Computed values

r2SCAN+SOC gives TiTa2WN4 in P3m1 a unit cell volume (8 atoms) of 82.79 Å³.
r2SCAN+rVV10 predicts that Na15Ba12PtAs16 in Cm, monoclinic has a unit cell volume (88 atoms) of 2408 Å³.